Simulation summary

Cu2ZnGeTe3S (Cm) (+2.4% uniaxial strain along [010]) was studied in r2SCAN, where its lowest optical-branch frequency at the BZ center (negative for an imaginary mode) equals 59.98 cm-1.